DFT results

According to r²SCAN+U, CdVO3 in Pnma (at 300 K) has a v_median of heat carriers along the axis of largest κ of 1.9 km s⁻¹ and a median heat-carrier lifetime in the most thermally conductive direction of 5.0 ps. According to r²SCAN+rVV10, glassy HfLuSrON (33.8 at.% Hf, 3.6 at.% Lu, 2.4 at.% Sr, 30.1 at.% O and 30.1 at.% N) (remark: a learned potential made the glass) has a harmonic phonon specific heat at 100 K of 0.112 J/(g K), a harmonic phonon specific heat at 150 K of 0.159 J/(g K), a harmonic phonon specific heat at 200 K of 0.197 J/(g K), a harmonic phonon specific heat at 250 K of 0.225 J/(g K), a harmonic phonon specific heat at 300 K of 0.246 J/(g K) and a harmonic phonon specific heat at 400 K of 0.272 J/(g K). According to r²SCAN+rVV10 with HSE06 band edges, C on P's site in Na4HgP2 in R-3m has an E_ZPL (electron capture, initial charge 0) of 0.44 eV, a Franck–Condon shift for electron capture at charge 0 of 0.28 eV, an average phonon energy ⟨ħω⟩ for electron trapping at a defect of charge 0 of 28 meV, a lower limit on the Huang–Rhys factor for electron capture by a center of charge 0 of 10.1 and a classical ΔE_b for nonradiative electron capture at charge 0 of 0.02 eV. At the r²SCAN+rVV10 level, the barium zinc phosphide Ba3Zn2P4 in C2/m, no. 12 shows a single-crystal elastic constant C46 of 8.7 GPa. At the DFT-PBEsol level, the rubidium copper telluride RbCuTe in P63/mmc, no. 194 (remark: without LO-TO splitting) shows a highest phonon wavenumber at q = 0 (without LO–TO splitting) of 180 cm^-1. At the r²SCAN+U level, Cr2V2OF6 in Fd-3m, no. 227 shows an E_hull of 169 meV atom⁻¹ and a ρ of 4.28 g/cc. According to DFT (r2SCAN), Pd2Pt2Au3 intermetallic in C2/m, no. 12 has an E_f of -0.03 eV atom⁻¹. According to DFT (r2SCAN), La3Pd2In9 intermetallic in Immm, no. 71 has a hyperbolic bandwidth of 0.00 eV and a mean imaginary dielectric constant ε₂ due to interband transitions at wavelengths of 800 to 2500 nm of 38.